First-principles data

Q: What does PBE give for orthorhombic Ni<sub>8</sub>DyAs<sub>5</sub> in Pmmn?
A: The conventional cell volume is 396.2 Å³ and the number of atoms in the cell is 28.

Task: estimate the HSE12 result for rhombohedral Sn<sub>4</sub>Cu<sub>2</sub>In in R-3m.
Answer: conventional cell volume (hexagonal axes, Z = 3) 485.8 Å³